First-principles data

SnMgPAs (I2₁2₁2₁, orthorhombic), constrained to the CdSnPAs lattice by HSE12 => calculated energy gap 1.81 eV
double perovskite ScCa₂SbO₆, Si atom occupying a Sb lattice site, at the chemical potential limit most favorable to the defect by r2SCAN with HSE06 band edges (remark: further charges may be stable) => ΔE_f(q = 0) with the Fermi energy at the VBM 2.78 eV, ΔE_f(q = -1) with the Fermi energy at the VBM 4.38 eV
Bi₂Mg₂Ba(101) surface (I4/mmm, tetragonal), Bi termination above Mg by r2SCAN+rVV10 => scalar surface stress ½ Tr f (positive if tensile) 0.2 N/m
BaRhIn6 (P4/mmm) by r2SCAN => ρλ along the worst axis 31.7 ×10⁻¹⁶ Ω m²
Fm-3m Na2S(111) on P-3m1 MgAl2C2(0001) by r2SCAN+rVV10 => work of separation 0.310 J/m2, shortest distance across the interface 2.90 angstrom, interface dipole -1.11 eV
cubic CdTe(110)/cubic Ge(110) by r2SCAN+rVV10 with HSE06 band edges => ΔE_v (CdTe relative to Ge) -1.17 eV, ΔE_c (CdTe relative to Ge) -0.55 eV [experiment: the interface of Ge with CdTe: valence band offset 0.85 eV (in size), conduction band offset 0.08 eV (in size, amorphous Ge on cleaved CdTe, photoemission)]
GaAu₆AgBa₂ (R-3m, rhombohedral) by r2SCAN => imaginary part of the dielectric constant due to interband transitions at 0.5 eV 23, imaginary part of the dielectric constant due to interband transitions at 0.75 eV 31, imaginary part of the dielectric constant due to interband transitions at 1 eV 35, imaginary part of the dielectric constant due to interband transitions at 1.25 eV 23, imaginary part of the dielectric constant due to interband transitions at 1.5 eV 17, imaginary part of the dielectric constant due to interband transitions at 2 eV 17
Mn₂Mg₅Se₃Te₄ (R3m, rhombohedral) by HSE06 => magnetization M 0.71 μ_B/atom
LiSbF₆ (lithium hexafluoroantimonate) (R-3, rhombohedral), Mo atom occupying a Sb lattice site by r2SCAN with HSE06 band edges => zero-phonon line for hole capture in charge state 0 4.38 eV, d_FC (hole capture, initial charge state 0) 1.37 eV, mean phonon energy ħω for hole capture at q = 0 73 meV, lower bound on the HR factor for hole capture at charge 0 18.7, photoluminescence peak energy for radiative recombination of a valence-band hole with the defect in charge state 0 3.02 eV
Cu₃Sc₂Y (P4/mmm, tetragonal) by r2SCAN => ΔE_f -0.24 eV atom⁻¹
Lu₂SSe₂ (Immm, orthorhombic), ε_[001] = -1%, uniaxial by AM05 => average electron effective mass 0.34 m₀
Sn₂Pt₅ (P4/mmm, tetragonal), Au atom occupying a Pt lattice site (12-fold site), 1/20 substitution by r2SCAN => a-axis lattice constant 4.044 angstrom, lattice parameter c 7.556 angstrom, average nearest-neighbor distance at the 12-coordinate dopant site 2.857 angstrom, volumetric strain based on volume per atom 0.536 %
SrAg2S2 (I4/mmm) by optB88-vdW => V/N 21.9 Å³ per atom
Sn₄Cu₄Y₃(001) surface (Immm, orthorhombic), YSn₂ termination above Y by r2SCAN => work function φ 4.42 eV
SnAlGa₄Ni₆ (I4/mmm, tetragonal) by PBEsol => elastic stiffness coefficient c33 212.4 GPa, elastic stiffness coefficient c44 70.10 GPa, ν_VRH 0.376, longitudinal sound speed in the polycrystalline material 5.143 km s⁻¹, transverse sound velocity v_t of the polycrystalline aggregate 2.292 km s⁻¹, Debye temperature from elastic constants 332.7 K
ScAl₃ (scandium trialuminide) (R-3m, rhombohedral), constrained to the YAl₃ lattice by r2SCAN => phonon-limited basal-plane resistivity at 300 K 29.54 μΩ-cm, c-axis ρ_e-ph at 300 K 25.02 μΩ-cm, λ_ep 0.382, electronic MFP λ_e (T = 300 K) 7.286 nm
ordered Cs₀.₅Rb₀.₂₅K₀.₂₅Cl (P2/m, monoclinic) by PBEsol => ΔE_f -2.00 eV atom⁻¹
NbRhSr₄O₈ (Cmmm, orthorhombic) by GW (G0W0 from r2SCAN) => calculated energy gap 3.17 eV
Pd₆Ca₂Sb₃ (P-62m, hexagonal) by r2SCAN => ε_1 at 633 nm -0.18, imaginary part of the dielectric function at 633 nm 19
Ca5Pt2Sn (I4/mcm) by WC (remark: doubtful: it includes the strain energy of another functional's geometry) => ΔE_f -0.82 eV atom⁻¹
Al₄InP₂N₃ (R3m, rhombohedral) by r2SCAN => lowest Γ-point phonon frequency excluding acoustic modes (imaginary reported as negative) 61.78 cm-1
CuY₃O₆ (P-1, triclinic), Cl atom occupying an O lattice site, 2i site at (0.15, 0.29, 0.39) by r2SCAN with HSE06 band edges => unpaired electron count at charge +1 0.00, unpaired electron count at charge 0 1
RbTlO (C2/m) by r2SCAN+rVV10 => average Rb Bader charge 0.78 e, average Tl Bader charge 0.46 e, average O Bader charge -1.24 e
Fe₂Mn₇O₆ (C2/m, monoclinic) by r2SCAN+rVV10 => magnetization M 2.14 μ_B/atom
Fm-3m LiCl(100) on Fd-3m Ge(100) by r2SCAN+rVV10 => work of separation 0.23 J/m2, shortest distance across the interface 2.85 angstrom, interface dipole -0.25 eV
TiRh2Al (P4/mmm) by MS-PBEl => calculated energy gap 0.00 eV
cubic Li₂Se(111)/tetragonal Ba₂ZrO₄(001) by r2SCAN+rVV10 => work of separation 0.816 J/m2, shortest distance across the interface 1.78 angstrom, interface dipole 0.865 eV
Ni₉La₂Ca (R-3m, rhombohedral) by r2SCAN => electric field gradient (EFG) V_zz at calcium nuclei 3.83 ×10²¹ V/m², Ca quadrupolar asymmetry parameter η_Q 0.00, absolute value of the nuclear quadrupole coupling constant of calcium 3.78 MHz, highest Ca NQR frequency 0.810 MHz, electric field gradient (EFG) V_zz at lanthanum nuclei -2.82 ×10²¹ V/m², La quadrupolar asymmetry parameter η_Q 0.00
RuAl(110) bonded to Fe2P-structured Pd₂Si(10−11) by r2SCAN+rVV10 (remark: this method failed its lab check) => work of separation 3.63 J/m2, adhesion energy W_ad (capped at twice the metal's surface energy) 3.63 J/m2, contact angle 70 deg
CeTlCs₂Se₄ (P2/m, monoclinic) by r2SCAN+rVV10 => nearest-neighbour Tl–Se distance 2.91 angstrom, nearest-neighbour Ce–Se distance 2.93 angstrom, nearest-neighbour Cs–Se distance 3.55 angstrom
Cd3SiO5 (P4/nmm), (101) surface by r2SCAN+rVV10 => E_vac − E_CBM (semilocal DFT) 4.80 eV, VBM depth below vacuum (semi-local functional) 6.33 eV
Y₆SeO₁₂ (R-3, rhombohedral), Ca atom occupying an Y lattice site by r2SCAN with HSE06 band edges => spectral width of the emission at T = 300 K (e⁻ capture, initial q = 0) 0.66 eV